DFT results

CsFe8Rb2Te8 [Immm] was studied in r2SCAN, where its mass density equals 5.22 g/cc, its ΔE vs. competing phases equals 51 meV atom⁻¹, its cohesive energy (E_coh) equals 3.45 eV per atom and its total DOS at the Fermi energy equals 0.34 per eV per atom.
Within r2SCAN+rVV10, non-crystalline HfO2-Y2O3-Al2O3-La2O3 (molar ratio 64.9:13.5:11.5:10.1) (remark: a learned potential made the glass) is found to have a c_v (harmonic, 100 K) of 0.141 J/(g K), a c_v (harmonic, 150 K) of 0.210 J/(g K), a c_v (harmonic, 200 K) of 0.263 J/(g K), a c_v (harmonic, 250 K) of 0.303 J/(g K), a c_v (harmonic, 300 K) of 0.332 J/(g K) and a c_v (harmonic, 400 K) of 0.370 J/(g K).
Within r2SCAN with HSE06's shift, non-crystalline Se54Te37Ge9 (remark: a learned potential made the glass; this method failed a lab check: Tauc gap, between like materials) is found to have a computed E_g (Tauc) of 0.904 eV.
Within r2SCAN+rVV10, AlGaTe2 [P-6m2] is found to have a bulk elastic modulus of 26 GPa.
Within PBEsol, Co2PtSc [P4/mmm] (remark: doubtful: it relaxed to a cell whose proportions differ from the given one's by over 8%) is found to have an elastic modulus C12 of 168.1 GPa, an elastic modulus C13 of 144.5 GPa, an elastic modulus C33 of 214.8 GPa, an elastic modulus C44 of 110.5 GPa, a largest local magnetic moment (spin contribution) of 1.385 μB and a Hill-averaged Poisson ratio of 0.319.
Within PBEsol+DMFT, Al4Co5Ru [P4/mmm] (at 5 GPa) is found to have a largest paramagnetic-state d-shell local moment at long times of 0.458 μB, a largest instantaneous d-electron local moment of 1.597 μB and a m*/m_band of 1.610.
Ba2Fe3O7 [R3m] was studied in HSE06, where its computed band-gap energy equals 4.21 eV.
P 2p3/2 in InKP2S7 [C2] was studied in HSE06, where its VBM-referenced binding energy (BE) equals 130.70 eV.